LaIrP2 (#166) was studied in r2SCAN, where its reflectance (λ = 450 nm) equals 46 %, its reflectance (λ = 550 nm) equals 45 %, its reflectance (λ = 633 nm) equals 48 % and its reflectance (λ = 650 nm) equals 49 %.
YScAl3Si2 (#8) was studied in r2SCAN, where its reflectance (λ = 450 nm) equals 58 %, its reflectance (λ = 550 nm) equals 56 %, its reflectance (λ = 633 nm) equals 57 % and its reflectance (λ = 650 nm) equals 57 %.
Ti2Nb2C3 (#12) was studied in r2SCAN, where its reflectance (λ = 450 nm) equals 46 %, its reflectance (λ = 550 nm) equals 47 %, its reflectance (λ = 633 nm) equals 51 % and its reflectance (λ = 650 nm) equals 52 %.
Within r2SCAN, Zr3Pt12Ga (#123) is found to have a reflectance (λ = 450 nm) of 60 %, a reflectance (λ = 550 nm) of 55 %, a reflectance (λ = 633 nm) of 61 % and a reflectance (λ = 650 nm) of 62 %.